{"formula": "TlSc3B", "sg": "Pm-3m", "xc": "r²SCAN", "E above hull [meV per atom]": 70, "cohesive energy [eV atom⁻¹]": 4.51, "density of states at the Fermi level [per eV per atom]": 0.78, "bare linear specific-heat coefficient γb [mJ/(mol K²)]": 9.15, "volumetric mass density [g/cc]": 5.69, "formation energy with SOC [eV atom⁻¹]": -0.461}
{"formula": "Cu11Ga3", "sg": "Amm2", "xc": "r²SCAN", "E above hull [meV per atom]": 0.0, "cohesive energy [eV atom⁻¹]": 3.76, "density of states at the Fermi level [per eV per atom]": 0.30, "bare linear specific-heat coefficient γb [mJ/(mol K²)]": 9.9, "volumetric mass density [g/cc]": 8.96}
{"formula": "AlTi7N8", "sg": "Fm-3m", "xc": "r²SCAN", "E above hull [meV per atom]": 72, "cohesive energy [eV atom⁻¹]": 6.50, "density of states at the Fermi level [per eV per atom]": 0.42, "bare linear specific-heat coefficient γb [mJ/(mol K²)]": 15.7, "volumetric mass density [g/cc]": 5.26}
{"formula": "Ag2CoY8", "sg": "Cm", "xc": "r²SCAN", "E above hull [meV per atom]": 92, "cohesive energy [eV atom⁻¹]": 4.00, "density of states at the Fermi level [per eV per atom]": 0.77, "bare linear specific-heat coefficient γb [mJ/(mol K²)]": 19.9, "volumetric mass density [g/cc]": 5.36}
{"formula": "Zn3RhLa2Ge4", "sg": "P-4m2", "xc": "r²SCAN", "E above hull [meV per atom]": 68, "cohesive energy [eV atom⁻¹]": 3.92, "density of states at the Fermi level [per eV per atom]": 0.45, "bare linear specific-heat coefficient γb [mJ/(mol K²)]": 10.5, "volumetric mass density [g/cc]": 7.43}
{"formula": "Al12Ni7La2", "sg": "P-6", "xc": "r²SCAN", "E above hull [meV per atom]": 70, "cohesive energy [eV atom⁻¹]": 4.56, "density of states at the Fermi level [per eV per atom]": 0.31, "bare linear specific-heat coefficient γb [mJ/(mol K²)]": 15.3, "volumetric mass density [g/cc]": 5.22}
{"formula": "GaInZn2Sr", "sg": "I4mm", "xc": "r²SCAN", "E above hull [meV per atom]": 50, "cohesive energy [eV atom⁻¹]": 2.37, "density of states at the Fermi level [per eV per atom]": 0.31, "bare linear specific-heat coefficient γb [mJ/(mol K²)]": 3.65, "volumetric mass density [g/cc]": 6.06}
{"formula": "Mn4Zr3Si4", "sg": "Immm", "xc": "r²SCAN", "E above hull [meV per atom]": 33, "cohesive energy [eV atom⁻¹]": 5.09, "density of states at the Fermi level [per eV per atom]": 0.40, "bare linear specific-heat coefficient γb [mJ/(mol K²)]": 10.3, "volumetric mass density [g/cc]": 5.87}
{"formula": "Sc4NSe2S", "sg": "P2/m", "xc": "r²SCAN", "E above hull [meV per atom]": 101, "cohesive energy [eV atom⁻¹]": 5.53, "density of states at the Fermi level [per eV per atom]": 0.39, "bare linear specific-heat coefficient γb [mJ/(mol K²)]": 7.36, "volumetric mass density [g/cc]": 4.60}
{"formula": "Ga4Ni3MnY2", "sg": "P-4m2", "xc": "r²SCAN", "E above hull [meV per atom]": 64, "cohesive energy [eV atom⁻¹]": 4.24, "density of states at the Fermi level [per eV per atom]": 0.61, "bare linear specific-heat coefficient γb [mJ/(mol K²)]": 14.5, "volumetric mass density [g/cc]": 6.90}
{"formula": "Cu6AsSe2", "sg": "C2/c", "xc": "r²SCAN", "E above hull [meV per atom]": 70, "cohesive energy [eV atom⁻¹]": 3.52, "density of states at the Fermi level [per eV per atom]": 0.43, "bare linear specific-heat coefficient γb [mJ/(mol K²)]": 9.09, "volumetric mass density [g/cc]": 7.08}
{"formula": "In2AuBaSi", "sg": "I4mm", "xc": "r²SCAN", "E above hull [meV per atom]": 20, "cohesive energy [eV atom⁻¹]": 3.53, "density of states at the Fermi level [per eV per atom]": 0.31, "bare linear specific-heat coefficient γb [mJ/(mol K²)]": 3.60, "volumetric mass density [g/cc]": 7.79, "formation energy with SOC [eV atom⁻¹]": -0.554}
{"formula": "HfIn3", "sg": "I4/mmm", "xc": "r²SCAN", "E above hull [meV per atom]": 41, "cohesive energy [eV atom⁻¹]": 3.57, "density of states at the Fermi level [per eV per atom]": 0.30, "bare linear specific-heat coefficient γb [mJ/(mol K²)]": 2.80, "volumetric mass density [g/cc]": 9.85, "formation energy with SOC [eV atom⁻¹]": -0.182}
{"formula": "FeLuBr", "sg": "P-3m1", "xc": "r²SCAN+rVV10", "E above hull [meV per atom]": 42, "cohesive energy [eV atom⁻¹]": 4.57, "density of states at the Fermi level [per eV per atom]": 0.37, "bare linear specific-heat coefficient γb [mJ/(mol K²)]": 2.58, "volumetric mass density [g/cc]": 7.68}
{"formula": "InAu3Ca4", "sg": "Pmm2", "xc": "r²SCAN", "E above hull [meV per atom]": 41, "cohesive energy [eV atom⁻¹]": 3.37, "density of states at the Fermi level [per eV per atom]": 0.59, "bare linear specific-heat coefficient γb [mJ/(mol K²)]": 11.20, "volumetric mass density [g/cc]": 6.80, "formation energy with SOC [eV atom⁻¹]": -0.754}
{"formula": "Zn3La2Ca2", "sg": "R-3m", "xc": "r²SCAN", "E above hull [meV per atom]": 69, "cohesive energy [eV atom⁻¹]": 2.56, "density of states at the Fermi level [per eV per atom]": 0.56, "bare linear specific-heat coefficient γb [mJ/(mol K²)]": 9.17, "volumetric mass density [g/cc]": 4.59}
{"formula": "GaRh2CaSi", "sg": "P4/nmm", "xc": "r²SCAN", "E above hull [meV per atom]": 0.0, "cohesive energy [eV atom⁻¹]": 5.03, "density of states at the Fermi level [per eV per atom]": 0.34, "bare linear specific-heat coefficient γb [mJ/(mol K²)]": 3.95, "volumetric mass density [g/cc]": 6.67}
{"formula": "Ni4SrB", "sg": "P6/mmm", "xc": "r²SCAN", "E above hull [meV per atom]": 33, "cohesive energy [eV atom⁻¹]": 4.60, "density of states at the Fermi level [per eV per atom]": 0.50, "bare linear specific-heat coefficient γb [mJ/(mol K²)]": 7.02, "volumetric mass density [g/cc]": 7.15}
{"formula": "Pu2K2I2Cl5", "sg": "I4/mmm", "xc": "r²SCAN+rVV10", "E above hull [meV per atom]": 103, "cohesive energy [eV atom⁻¹]": 3.81, "density of states at the Fermi level [per eV per atom]": 0.56, "bare linear specific-heat coefficient γb [mJ/(mol K²)]": 14.6, "volumetric mass density [g/cc]": 3.81, "formation energy with SOC [eV atom⁻¹]": -2.058}
{"formula": "CrCoNi6", "sg": "Amm2", "xc": "r²SCAN", "E above hull [meV per atom]": 51, "cohesive energy [eV atom⁻¹]": 4.47, "density of states at the Fermi level [per eV per atom]": 1.00, "bare linear specific-heat coefficient γb [mJ/(mol K²)]": 18.88, "volumetric mass density [g/cc]": 8.91}
{"formula": "Ni2TiScH6", "sg": "Amm2", "xc": "r²SCAN", "E above hull [meV per atom]": 12, "cohesive energy [eV atom⁻¹]": 3.64, "density of states at the Fermi level [per eV per atom]": 0.31, "bare linear specific-heat coefficient γb [mJ/(mol K²)]": 7.3, "volumetric mass density [g/cc]": 4.95}
{"formula": "Sc3PtCu2", "sg": "P-3m1", "xc": "r²SCAN", "E above hull [meV per atom]": 0.0, "cohesive energy [eV atom⁻¹]": 4.91, "density of states at the Fermi level [per eV per atom]": 0.61, "bare linear specific-heat coefficient γb [mJ/(mol K²)]": 8.58, "volumetric mass density [g/cc]": 7.36, "formation energy with SOC [eV atom⁻¹]": -0.650}
{"formula": "Zr4ZnS8", "sg": "R-3m", "xc": "r²SCAN", "E above hull [meV per atom]": 88, "cohesive energy [eV atom⁻¹]": 5.29, "density of states at the Fermi level [per eV per atom]": 0.46, "bare linear specific-heat coefficient γb [mJ/(mol K²)]": 14.2, "volumetric mass density [g/cc]": 4.05}
{"formula": "Al3Ag4MgSr2", "sg": "P-4m2", "xc": "r²SCAN", "E above hull [meV per atom]": 38, "cohesive energy [eV atom⁻¹]": 3.00, "density of states at the Fermi level [per eV per atom]": 0.56, "bare linear specific-heat coefficient γb [mJ/(mol K²)]": 13.2, "volumetric mass density [g/cc]": 5.21}